According to r2SCAN+rVV10, Zr2CoIrBi2 (space group I-42d) has a largest principal effective mass of holes of 0.68 mₑ, a splitting between the top two valence bands at the VBM of 0.14 eV, a closest approach in energy of the next band to the lowest conduction band in the vicinity of the CBM of 0.00 eV and a smallest separation ΔE_min to the next band for near-edge hole states of 0.08 eV.

According to r2SCAN, cubic ReNbTi₂ (space group F4̄3m) has a largest local moment of 1.13 Bohr magnetons, a μ_0M_s of 0.44 T, an abs(P(EF)) of 9 % and an energy gain of the FM state over the most stable alternative spin configuration of 30.8 meV per magnetic atom.

According to r2SCAN+rVV10, tetragonal Sn₂LaNaS₄ (space group I4̄m2) has a crystallographic density Dx of 4.48 g/cm3, a signed distance to the hull of all other phases (positive above) of 63 meV per atom and a cohesive energy of 4.32 eV per atom.

According to PBEsol, tetragonal AlB₂N₂P (space group I4̄m2) has a cell volume per atom of 9.3 Å^3/atom.